At the r2SCAN+U level, tetragonal PbMn₂F₈ (I4̄2m) shows a saturation magnetization of 0.63 T.
At the r²SCAN level, rhombohedral V₂Te₃ (R3̄c) shows a saturation magnetization of 0.38 T and a degree of spin polarisation at the Fermi energy of 94 %.